[r2SCAN] Pd3Cu2Zn4 in C2/m: Pd 4d partial density of states at the Fermi level per eV per Pd atom = 0.18, Cu 3d partial density of states at the Fermi level per eV per Cu atom = 0.080, Zn 3d partial density of states at the Fermi level per eV per Zn atom = 0.007